First-principles data

Ba2Mg6In (C2/m) by DFT-r2SCAN → Fermi-level DOS projected onto Ba 5d orbitals (per eV per Ba atom) 0.85, Fermi-level DOS projected onto In 5s orbitals (per eV per In atom) 0.042, Fermi-level DOS projected onto In 5p orbitals (per eV per In atom) 0.61
Ir2Pt (Immm) by DFT-r2SCAN → 400–700 nm absorption cross section per volume of a sphere in water in the small-particle limit 7.5 μm²/μm³, 700–1350 nm absorption cross section per volume of a sphere in water in the small-particle limit 1.8 μm²/μm³
CaZn10In (I41/amd) by DFT-r2SCAN → magnetization M 0.0 μB per atom
C6H4N6O8Pb3 (C2/c) by r²SCAN+rVV10 shifted to the HSE06 gap → refractive index at 589 nm for light polarized along b 1.84, RI (λ = 589 nm, ⊥ ab plane) 2.09, real part of the refractive index for E ∥ a at 589 nm 2.12
WMnCo2 (P4/mmm) by DFT-r2SCAN → electronic density of states N(EF) with SO coupling 0.61 per eV per atom, cohesive energy Ec including the spin-orbit interaction 5.01 eV per atom
HgSiS2F6 (P-1) by HSEsol → magnetization M 0.0 μB per atom
In4PS8 (F-43m) by DFT-r2SCAN → magnetization M 0.0 μB per atom
SrCuO2I (Cmcm) by DFT-r2SCAN → valence-band separation Ev1 − Ev2 0.00 eV
Ba3Nb2O2(PO4)4 (P-1), at 300 K by DFT-r2SCAN → intragranular κ_lat along the a axis (grain size 100 nm) 1.1 W/(m K), κL along b in a single 100 nm grain 0.72 W/(m K), intragranular κ_lat along the c axis (grain size 100 nm) 0.77 W/(m K)
ZnGaAlO4 (Imma), V_Zn center by DFT-HSE06 (remark: further charges may be stable) → (-1/-2) defect level above the top of the valence band 1.60 eV, (-1/-2) defect level below the bottom of the conduction band 3.50 eV
Bi4AsTe7 (P-3m1) by DFT-r2SCAN → width of the spectral range with hyperbolic behavior 0.00 eV, CIE 1976 a,b chroma 2, L* colour parameter 91, CIELAB a* 0.00, color coordinate b* -2, minimum principal-axis plasma energy ħω_p,min 1.26 eV
CuInTe2 (I-42d), (111) surface by DFT-r2SCAN (remark: may be polar) → specific surface energy 0.4 J/m2
K2VO2S (Cmcm) by r²SCAN+rVV10 → elastic shear modulus 29 GPa, modulus of elasticity in tension 72 GPa
Cd2B2O5 (cadmium pyroborate) (P-1), V_O center, 2i site at (0.27, 0.7, 0.06), under the growth conditions most favorable for the defect by r²SCAN with HSE06 band edges (remark: further charges may be stable) → E_form (EF at midgap) 1.84 eV
ScAlN2(010) [wurtzite (10-10)]/AlF3(01-12), lattice match 3 by r²SCAN+rVV10 → work of interfacial separation 0.918 J/m2, shortest distance across the interface 2.06 Å, interface dipole -1.16 eV
IrBi4 (R-3m) by r²SCAN+rVV10 → ρ × λ (worst axis) 94.6 ×10⁻¹⁶ Ω m²
amorphous Mo58Ti16Al14Nb12 alloy (at.%) by DFT-r2SCAN (remark: a learned potential made the glass; some cells are partly ordered; this method failed its lab check) → total thermal conductivity κ_tot at 100 K 2.35 W/(m K), total thermal conductivity κ_tot at 150 K 3.36 W/(m K), total thermal conductivity κ_tot at 200 K 4.32 W/(m K), total thermal conductivity κ_tot at 250 K 5.27 W/(m K), total thermal conductivity κ_tot at 400 K 8.10 W/(m K), total thermal conductivity κ_tot at 500 K 10.0 W/(m K)
a-(SiO2)0.9(MgO)0.1 by r²SCAN+rVV10 (remark: a learned potential made the glass) → average Born effective charge of Mg 1.97 e, average Born effective charge of O -1.63 e, average Born effective charge of Si 3.22 e
Zn(0001) bonded to LiTaO3(10−10) (lithium niobate structure) by r²SCAN+rVV10 (remark: this method failed a lab check: a work of adhesion's change between two substrates) → work of separation (WoS) 0.38 J/m2, work of adhesion (capped at twice the metal surface energy) 0.38 J/m2, contact angle θ 110 deg
Ta2Si(101)/HfS3(001) by r²SCAN+rVV10 (remark: this method failed a lab check: work of separation) → work of interfacial separation 1.93 J/m2
C4H16Cl2N8NiS4 (I4) by r²SCAN+rVV10 → magnetization M 0.0 μB per atom
BaNi2F6 (Pnma), temperature: 300, grain: 50 by Boltzmann equation in the hybrid HSE06 (remark: without scattering by spins) → mean phonon thermal conductivity at room temperature from Boltzmann transport with the HSE06 hybrid functional 2.48 W/(m K), smallest eigenvalue of κ_lat (HSE06, phonon BTE, T = 300 K) 2.20 W/(m K), ratio of maximum to minimum directional lattice thermal conductivity at room temperature from the Boltzmann transport equation with HSE06 1.30, average lattice thermal conductivity at room temperature for a grain size of 50 nm (HSE06) 1.7 W/(m K)
Mg2PdGa3 (Pmm2) by DFT-r2SCAN → L* (CIELAB colour) 89, a* -2, CIELAB b* 1, C* value in CIELAB color space 2
NdCuAl (P-62m) by DFT-r2SCAN → formation energy from the elements -0.4 eV per atom